Computed values

formula  symmetry  functional  formation energy [eV per atom]
Ba8SrAu6  R-3  r2SCAN+rVV10  -0.58
ZrPd8Sn2  C2/m  DFT (r2SCAN)  -0.57